Calculated properties

We ran DFT (r2SCAN) on Y3Sc3IrTe2 (space group P-62m) and found that its volume of the conventional unit cell is 221.2 Å³ and its number of atoms in the cell is 9.
When tetragonal W2Al (space group I4/mmm, tetragonal) is calculated with rev-vdW-DF2, the cell volume (6 atoms) is 93.91 Å³.
We ran DFT-PBEsol on orthorhombic Si2As2O (space group Cmc21, orthorhombic) and found that its conventional cell volume (20 atoms) is 395.1 Å³ and its volume per atom is 19.75 Å³.
When tetragonal ordered Si0.125Ge0.875 (space group P-4m2, tetragonal) is calculated with DFT (r2SCAN), the unit cell volume is 179.3 Å³ and the number of atoms in the cell is 8.
We ran DFT-PBE on GeO2 (space group P63/mmc) and found that its unit-cell volume is 258.3 Å³, its number of atoms in the cell is 12 and its volume per atom is 21.52 Å³.
When ZrPt2Ag (space group I4/mmm) is calculated with DFT (r2SCAN), the unit cell volume (Z = 2) is 134.4 Å³.
We ran PBE+D3(BJ) on AlAs and found that its conventional cell volume is 182.3 Å³, its number of atoms in the cell is 8 and its volume per atom is 22.79 Å³.
When NaBeAs (space group P63/mmc) is calculated with DFT-PBEsol, the cell volume V is 111.2 Å³ and the number of atoms in the cell is 6.